Simulation summary

We ran r2SCAN + spin-orbit coupling on ilmenite AgSbO3 (R-3, rhombohedral) (remark: The undoped crystal's own electrons and holes change the coefficient by 10 μV/K or more up to 10¹⁹ per cm³ at 600 K and up to 10²⁰ at 900 K, and the second set's often at heavier doping and lower temperature too. Those values, of which some even have their sign reversed, hang on the gap, and on giving electrons and holes the same relaxation time. r2SCAN usually makes a gap too narrow. HSE06 gives these bands a gap of 1.79 eV) and found that its undoped Seebeck coefficient (a, 600 K) is -436 μV/K, its undoped Seebeck coefficient (a, 900 K) is -298 μV/K, its undoped Seebeck coefficient (c, 600 K) is -328 μV/K and its undoped Seebeck coefficient (c, 900 K) is -229 μV/K.
We ran r2SCAN + spin-orbit coupling on La5GaSe8 (I-4) and found that its undoped Seebeck coefficient (a, 900 K) is 291 μV/K and its undoped Seebeck coefficient (c, 900 K) is -688 μV/K.
We ran r2SCAN + spin-orbit coupling on Ag2CuSbS4 (I-42m, tetragonal) (remark: The undoped crystal's own electrons and holes change the coefficient by 10 μV/K or more up to 10¹⁹ per cm³ at 300 K, up to 10²⁰ at 600 K and up to 10²⁰ at 900 K, and the second set's often at heavier doping and lower temperature too. Those values, of which some even have their sign reversed, hang on the gap, and on giving electrons and holes the same relaxation time. r2SCAN usually makes a gap too narrow. HSE06 gives these bands a gap of 0.68 eV) and found that its undoped Seebeck coefficient (a, 300 K) is -67 μV/K, its undoped Seebeck coefficient (a, 600 K) is -70 μV/K, its undoped Seebeck coefficient (a, 900 K) is -83 μV/K, its undoped Seebeck coefficient (c, 300 K) is -22 μV/K, its undoped Seebeck coefficient (c, 600 K) is -19 μV/K and its undoped Seebeck coefficient (c, 900 K) is 12 μV/K.
We ran HSE06 + spin-orbit coupling on zinc-blende HgSe and found that its undoped Seebeck coefficient (300 K) is -64 μV/K, its undoped Seebeck coefficient (600 K) is -59 μV/K and its undoped Seebeck coefficient (900 K) is -53 μV/K.
When PrAgSn (P6_3mc, hexagonal) is calculated with HSE06, the undoped Seebeck coefficient (a, 300 K) is -15 μV/K, the undoped Seebeck coefficient (a, 600 K) is -21 μV/K, the undoped Seebeck coefficient (a, 900 K) is -22 μV/K, the undoped Seebeck coefficient (c, 300 K) is -27 μV/K, the undoped Seebeck coefficient (c, 600 K) is -44 μV/K and the undoped Seebeck coefficient (c, 900 K) is -49 μV/K.
We ran r2SCAN + spin-orbit coupling on Ag2ZnSiO4 (Pc, monoclinic) (remark: The undoped crystal's own electrons and holes change the coefficient by 10 μV/K or more up to 10¹⁹ per cm³ at 900 K, and the second set's often at heavier doping and lower temperature too. Those values, of which some even have their sign reversed, hang on the gap, and on giving electrons and holes the same relaxation time. r2SCAN usually makes a gap too narrow. HSE06 gives these bands a gap of 2.18 eV; The holes are so heavy that they may hop rather than move in bands, which the calculation assumes) and found that its undoped Seebeck coefficient (600 K) is -736 μV/K and its undoped Seebeck coefficient (900 K) is -503 μV/K.
We ran HSE06 + spin-orbit coupling on YZnSn (P6_3/mmc, hexagonal) and found that its undoped Seebeck coefficient (a, 600 K) is -14 μV/K, its undoped Seebeck coefficient (a, 900 K) is -18 μV/K and its undoped Seebeck coefficient (c, 900 K) is -56 μV/K.
When sulvanite-type Cu3TaSe4 (P-43m, cubic) is calculated with r2SCAN + spin-orbit coupling, the undoped Seebeck coefficient (900 K) is 128 μV/K.
When 2H-AgGaO2 (P6_3/mmc, hexagonal) is calculated with r2SCAN + spin-orbit coupling (remark: The undoped crystal's own electrons and holes change the coefficient by 10 μV/K or more up to 10¹⁸ per cm³ at 900 K, and the second set's often at heavier doping and lower temperature too. Those values hang on the gap, and on giving electrons and holes the same relaxation time. r2SCAN usually makes a gap too narrow. HSE06 gives these bands a gap of 2.05 eV), the undoped Seebeck coefficient (900 K) is -345 μV/K.
We ran HSE06 on TlErSe2 (R-3m) and found that its undoped Seebeck coefficient (a, 900 K) is 164 μV/K and its undoped Seebeck coefficient (c, 900 K) is 576 μV/K.
We ran r2SCAN + spin-orbit coupling on Nb2PdS6 (C2/m, monoclinic) (remark: The undoped crystal's own electrons and holes change the coefficient by 10 μV/K or more up to 10²⁰ per cm³ at 300 K, up to 10²⁰ at 600 K and up to 10²¹ at 900 K, and the second set's often at heavier doping and lower temperature too. Those values, of which some even have their sign reversed, hang on the overlap, and on giving electrons and holes the same relaxation time. r2SCAN can close a real gap. HSE06 gives these bands a gap of 0.01 eV) and found that its undoped Seebeck coefficient (third, 300 K) is -51 μV/K, its undoped Seebeck coefficient (third, 600 K) is -103 μV/K and its undoped Seebeck coefficient (third, 900 K) is -119 μV/K.
We ran r2SCAN + spin-orbit coupling on cubic perovskite SrGeO3 (remark: The undoped crystal's own electrons and holes change the coefficient by 10 μV/K or more up to 10¹⁹ per cm³ at 900 K, and the second set's often at heavier doping and lower temperature too. Those values hang on the gap, and on giving electrons and holes the same relaxation time. r2SCAN usually makes a gap too narrow. HSE06 gives these bands a gap of 2.01 eV) and found that its undoped Seebeck coefficient (600 K) is -598 μV/K and its undoped Seebeck coefficient (900 K) is -385 μV/K.
We ran HSE06 + spin-orbit coupling on Zn2SnGeAs4 (I-4) and found that its undoped Seebeck coefficient (a, 600 K) is -498 μV/K, its undoped Seebeck coefficient (a, 900 K) is -322 μV/K, its undoped Seebeck coefficient (c, 600 K) is -480 μV/K and its undoped Seebeck coefficient (c, 900 K) is -299 μV/K.
We ran HSE06 + spin-orbit coupling on LiAs (P2_1/c, monoclinic) and found that its undoped Seebeck coefficient (600 K) is 125 μV/K and its undoped Seebeck coefficient (900 K) is 116 μV/K.
We ran r2SCAN + spin-orbit coupling on 3R-MoTe2 (R3m, rhombohedral) (remark: The undoped crystal's own electrons and holes change the coefficient by 10 μV/K or more up to 10¹⁹ per cm³ at 900 K, and the second set's often at heavier doping and lower temperature too. Those values hang on the gap, and on giving electrons and holes the same relaxation time. r2SCAN usually makes a gap too narrow. HSE06 gives these bands a gap of 1.18 eV) and found that its undoped Seebeck coefficient (600 K) is -244 μV/K and its undoped Seebeck coefficient (900 K) is -141 μV/K.
We ran HSE06 + spin-orbit coupling on Ag5(AsO4)F2 (Amm2, orthorhombic) and found that its undoped Seebeck coefficient (a, 600 K) is -437 μV/K, its undoped Seebeck coefficient (a, 900 K) is -294 μV/K, its undoped Seebeck coefficient (b, 600 K) is -921 μV/K, its undoped Seebeck coefficient (b, 900 K) is -620 μV/K, its undoped Seebeck coefficient (c, 600 K) is -706 μV/K and its undoped Seebeck coefficient (c, 900 K) is -485 μV/K.
When CsGa7 (R-3m) is calculated with r2SCAN + spin-orbit coupling (remark: The undoped crystal's own electrons and holes change the coefficient by 10 μV/K or more up to 10²⁰ per cm³ at 300 K, up to 10²⁰ at 600 K and up to 10²⁰ at 900 K, and the second set's often at heavier doping and lower temperature too. Those values, of which some even have their sign reversed, hang on the overlap, and on giving electrons and holes the same relaxation time. r2SCAN can close a real gap. HSE06 gives these bands no gap), the undoped Seebeck coefficient (300 K) is -28 μV/K, the undoped Seebeck coefficient (600 K) is -43 μV/K and the undoped Seebeck coefficient (900 K) is -49 μV/K.
When rhombohedral AgBiSe2 (R-3m) is calculated with r2SCAN + spin-orbit coupling (remark: The undoped crystal's own electrons and holes change the coefficient by 10 μV/K or more up to 10¹⁸ per cm³ at 300 K, up to 10¹⁹ at 600 K and up to 10²⁰ at 900 K, and the second set's often at heavier doping and lower temperature too. Those values hang on the gap, and on giving electrons and holes the same relaxation time. r2SCAN usually makes a gap too narrow. HSE06 gives these bands a gap of 0.38 eV), the undoped Seebeck coefficient (300 K) is 111 μV/K, the undoped Seebeck coefficient (600 K) is 117 μV/K and the undoped Seebeck coefficient (900 K) is 119 μV/K.
When Ta2NiSe7 (C2/m, monoclinic) is calculated with HSE06 + spin-orbit coupling, the undoped Seebeck coefficient (best conducting, 300 K) is -22 μV/K, the undoped Seebeck coefficient (best conducting, 600 K) is -26 μV/K, the undoped Seebeck coefficient (best conducting, 900 K) is -28 μV/K, the undoped Seebeck coefficient (second, 300 K) is 24 μV/K, the undoped Seebeck coefficient (second, 600 K) is 51 μV/K and the undoped Seebeck coefficient (second, 900 K) is 78 μV/K.
We ran HSE06 + spin-orbit coupling on Ba3Si4P6 (P21/m) and found that its undoped Seebeck coefficient (600 K) is -256 μV/K and its undoped Seebeck coefficient (900 K) is -258 μV/K.
We ran r2SCAN + spin-orbit coupling on CdZnTeSe (Cc) and found that its undoped Seebeck coefficient (600 K) is -714 μV/K and its undoped Seebeck coefficient (900 K) is -476 μV/K.
When ScAl3C3 (P6_3/mmc, hexagonal) is calculated with HSE06 + spin-orbit coupling, the undoped Seebeck coefficient (600 K) is -48 μV/K.
When Ag2CuVTe4 (P-42m, tetragonal) is calculated with r2SCAN + spin-orbit coupling (remark: The undoped crystal's own electrons and holes change the coefficient by 10 μV/K or more up to 10¹⁸ per cm³ at 600 K and up to 10¹⁹ at 900 K, and the second set's often at heavier doping and lower temperature too. Those values hang on the gap, and on giving electrons and holes the same relaxation time. r2SCAN usually makes a gap too narrow), the undoped Seebeck coefficient (a, 300 K) is 789 μV/K, the undoped Seebeck coefficient (a, 600 K) is 438 μV/K, the undoped Seebeck coefficient (a, 900 K) is 313 μV/K, the undoped Seebeck coefficient (c, 300 K) is 68 μV/K, the undoped Seebeck coefficient (c, 600 K) is 129 μV/K and the undoped Seebeck coefficient (c, 900 K) is 167 μV/K.
When Sb3AsS6 (Pmc2_1, orthorhombic) is calculated with r2SCAN + spin-orbit coupling (remark: The undoped crystal's own electrons and holes change the coefficient by 10 μV/K or more up to 10¹⁸ per cm³ at 900 K, and the second set's often at heavier doping and lower temperature too. Those values hang on the gap, and on giving electrons and holes the same relaxation time. r2SCAN usually makes a gap too narrow. HSE06 gives these bands a gap of 1.42 eV), the undoped Seebeck coefficient (a, 600 K) is -630 μV/K, the undoped Seebeck coefficient (a, 900 K) is -431 μV/K, the undoped Seebeck coefficient (b, 600 K) is -342 μV/K, the undoped Seebeck coefficient (b, 900 K) is -186 μV/K and the undoped Seebeck coefficient (c, 900 K) is -144 μV/K.
We ran HSE06 + spin-orbit coupling on InSnTe (R-3m, rhombohedral) and found that its undoped Seebeck coefficient (300 K) is -142 μV/K, its undoped Seebeck coefficient (600 K) is -100 μV/K and its undoped Seebeck coefficient (900 K) is -90 μV/K.
When Ca3Ga2As4 (Pnnm, orthorhombic) is calculated with r2SCAN + spin-orbit coupling (remark: The undoped crystal's own electrons and holes change the coefficient by 10 μV/K or more up to 10¹⁸ per cm³ at 600 K and up to 10¹⁹ at 900 K, and the second set's often at heavier doping and lower temperature too. Those values, of which some even have their sign reversed, hang on the gap, and on giving electrons and holes the same relaxation time. r2SCAN usually makes a gap too narrow. HSE06 gives these bands a gap of 0.77 eV), the undoped Seebeck coefficient (a, 600 K) is 139 μV/K, the undoped Seebeck coefficient (a, 900 K) is 174 μV/K and the undoped Seebeck coefficient (b, 300 K) is -369 μV/K.
We ran r2SCAN + spin-orbit coupling on chalcopyrite CuGaS2 and found that its undoped Seebeck coefficient (a, 900 K) is -493 μV/K and its undoped Seebeck coefficient (c, 900 K) is -483 μV/K.
We ran HSE06 + spin-orbit coupling on Cu3TaTe3Se (R3m, rhombohedral) and found that its undoped Seebeck coefficient (a, 900 K) is 459 μV/K and its undoped Seebeck coefficient (c, 900 K) is 322 μV/K.
When CaGaGe (P6_3/mmc, hexagonal) is calculated with r2SCAN + spin-orbit coupling (remark: The undoped crystal's own electrons and holes change the coefficient by 10 μV/K or more up to 10²¹ per cm³ at 300 K, up to 10²¹ at 600 K and up to 10²¹ at 900 K, and the second set's often at heavier doping and lower temperature too. Those values, of which some even have their sign reversed, hang on the overlap, and on giving electrons and holes the same relaxation time. r2SCAN can close a real gap. HSE06 gives these bands no gap), the undoped Seebeck coefficient (a, 300 K) is -14 μV/K, the undoped Seebeck coefficient (a, 600 K) is -32 μV/K, the undoped Seebeck coefficient (a, 900 K) is -44 μV/K, the undoped Seebeck coefficient (c, 600 K) is -35 μV/K and the undoped Seebeck coefficient (c, 900 K) is -42 μV/K.
When Ba2SnSbP (P21/m) is calculated with r2SCAN + spin-orbit coupling (remark: The undoped crystal's own electrons and holes change the coefficient by 10 μV/K or more up to 10¹⁹ per cm³ at 300 K, up to 10²⁰ at 600 K and up to 10²⁰ at 900 K, and the second set's often at heavier doping and lower temperature too. Those values, of which some even have their sign reversed, hang on the gap, and on giving electrons and holes the same relaxation time. r2SCAN usually makes a gap too narrow. HSE06 gives these bands a gap of 0.23 eV), the undoped Seebeck coefficient (best conducting, 300 K) is -150 μV/K, the undoped Seebeck coefficient (best conducting, 600 K) is -126 μV/K, the undoped Seebeck coefficient (best conducting, 900 K) is -127 μV/K, the undoped Seebeck coefficient (second, 300 K) is 24 μV/K, the undoped Seebeck coefficient (second, 600 K) is 43 μV/K and the undoped Seebeck coefficient (second, 900 K) is 46 μV/K.
When ErAgGe (P-62m, hexagonal) is calculated with r2SCAN + spin-orbit coupling (remark: The undoped crystal's own electrons and holes change the coefficient by 10 μV/K or more up to 10²⁰ per cm³ at 300 K, up to 10²¹ at 600 K and up to 10²¹ at 900 K, and the second set's often at heavier doping and lower temperature too. Those values, of which some even have their sign reversed, hang on the overlap, and on giving electrons and holes the same relaxation time. r2SCAN can close a real gap. In the DFT code and without spin-orbit coupling, HSE06 gives these bands no gap), the undoped Seebeck coefficient (a, 300 K) is -15 μV/K, the undoped Seebeck coefficient (a, 600 K) is -2 μV/K, the undoped Seebeck coefficient (a, 900 K) is 10 μV/K, the undoped Seebeck coefficient (c, 300 K) is -18 μV/K, the undoped Seebeck coefficient (c, 600 K) is -21 μV/K and the undoped Seebeck coefficient (c, 900 K) is -17 μV/K.
When In2SiS3 (P-1) is calculated with r2SCAN + spin-orbit coupling (remark: The undoped crystal's own electrons and holes change the coefficient by 10 μV/K or more up to 10¹⁸ per cm³ at 900 K, and the second set's often at heavier doping and lower temperature too. Those values hang on the gap, and on giving electrons and holes the same relaxation time. r2SCAN usually makes a gap too narrow. HSE06 gives these bands a gap of 1.02 eV), the undoped Seebeck coefficient (best conducting, 600 K) is -258 μV/K, the undoped Seebeck coefficient (best conducting, 900 K) is -177 μV/K, the undoped Seebeck coefficient (second, 600 K) is 332 μV/K, the undoped Seebeck coefficient (second, 900 K) is 256 μV/K, the undoped Seebeck coefficient (third, 600 K) is 217 μV/K and the undoped Seebeck coefficient (third, 900 K) is 153 μV/K.